Calculations on BaPd4Sn2 in I4/mcm, #140 with DFT (r2SCAN) yield a volume of the unit cell (28 atoms) of 586.3 Å³.
With PET-OMat-S (machine-learned potential), we obtain for MnPtBr6 in R-3, #148 a unit cell volume (hexagonal axes) of 658.4 Å³, a number of atoms in the cell of 24 and a volume per atom of 27.43 Å³.